{"compound": "ordered AgTe0.5S0.5", "space_group": "Cmc2_1", "system": "neutral H at an interstitial site, 32-atom cell, from the pure elements", "method": "PET-OMAD-S (machine-learned potential)", "formation energy E_f [eV]": 0.4}
{"compound": "Ti4IrCu", "space_group": "P4/mmm", "method": "MACE-MPA-0 (machine-learned potential)", "bulk modulus B_0 [GPa]": 158}
{"compound": "BaGeSiS4", "space_group": "P21/m", "system": "As on Ge's site, in the growth that favours it most", "method": "r²SCAN+rVV10 with HSE06 band edges", "remark": "further charges may be stable", "defect formation energy of the +1 charge state for E_F at the valence band edge [eV]": -0.36, "defect formation energy of the 0 charge state for E_F at the valence band edge [eV]": 1.62, "defect formation energy of the -1 charge state for E_F at the valence band edge [eV]": 3.54}
{"compound": "(20-23) HfNbMn3Zn surface", "space_group": "P6_3mc", "method": "r2SCAN meta-GGA", "surface energy γ [J m⁻²]": 2.3}